Calculated properties

| compound | symmetry | method | result |
|---|---|---|---|
| monoclinic La$_{2}$YScSe$_{6}$ | P2$_{1}$/c, no. 14 | r2SCAN+rVV10 | per-axis rms displacement of La atoms from equilibrium at 0 K 0.040 Å; per-axis rms displacement of Y atoms from equilibrium at 0 K 0.040 Å; per-axis rms displacement of Sc atoms from equilibrium at 0 K 0.047 Å; per-axis rms displacement of Se atoms from equilibrium at 0 K 0.045 Å |
| monoclinic GeAsP | P2$_{1}$, no. 4 | r2SCAN+rVV10 | per-axis rms displacement of Ge atoms from equilibrium at 0 K 0.043 Å; per-axis rms displacement of As atoms from equilibrium at 0 K 0.043 Å; per-axis rms displacement of P atoms from equilibrium at 0 K 0.051 Å |
| rhombohedral MgGeF$_{6}$ | R$\bar{3}$, no. 148 | r2SCAN meta-GGA | per-axis rms displacement of Mg atoms from equilibrium at 0 K 0.050 Å; per-axis rms displacement of Ge atoms from equilibrium at 0 K 0.035 Å; per-axis rms displacement of F atoms from equilibrium at 0 K 0.061 Å |
| tetragonal Mn$_{2}$ZrS$_{4}$ | P4$_{1}$22, no. 91 | r2SCAN meta-GGA | per-axis rms displacement of Mn atoms from equilibrium at 0 K 0.051 Å; per-axis rms displacement of Zr atoms from equilibrium at 0 K 0.043 Å; per-axis rms displacement of S atoms from equilibrium at 0 K 0.053 Å |